Computed values

compound	symmetry	theory	result
tetragonal Sr<sub>4</sub>PbO<sub>5</sub>	#79	SevenNet-l3i5 (machine-learned potential)	volume of the conventional unit cell (Z = 2) 358.6 Å³; volume per atom 17.93 Å³
monoclinic Sc<sub>2</sub>TiN<sub>3</sub>	#12	r²SCAN	cell volume (Z = 4) 254.9 Å³; volume per atom 10.62 Å³